First-principles data

Task: estimate the r2SCAN result for orthorhombic HfZr₇ (space group Immm).
Answer: unit cell volume 369.3 Å³ and number of atoms in the cell 16

Q: What does PET-OMat-S (machine-learned potential) give for Rh2CdSn (space group Fm-3m)?
A: The unit-cell volume is 270.0 Å³, the number of formula units Z is 4 and the volume per atom is 16.88 Å³.